Computed values

Within r2SCAN+rVV10, TiTe$_{3}$ (P2$_{1}$/m) is found to have an average imaginary part of the interband relative permittivity (800–2500 nm) of 17.
Within r2SCAN, Ca$_{5}$Pt$_{4}$ (C2/m) (+1.5% biaxial strain in the (001) plane) is found to have a mean atomic volume of 24.3 Å³/atom.
SrMgO$_{2}$ (P4/nmm) (on the lattice of BaMgO2) was studied in G0W0+BSE, where its RI at 589 nm (incl. excitons) equals 1.947.
Within r2SCAN+rVV10, RbAg$_{2}$ThCl$_{8}$ (P-1) is found to have an energy above the ground-state hull of 105 meV atom⁻¹, a cohesive energy per atom of 3.66 eV per atom, a calculated density of 3.95 g/cm3 and an E$_{form}$ (SOC) of -1.656 eV per atom.